Simulation summary

Task: estimate the r2SCAN+rVV10 result for (O2)Bi2F6 (space group Cmce).
Answer: stiffness coefficient c11 131 GPa, stiffness coefficient c12 -1.4 GPa, stiffness coefficient c13 5.9 GPa, stiffness coefficient c22 23.0 GPa, stiffness coefficient c23 12.1 GPa and stiffness coefficient c33 84.4 GPa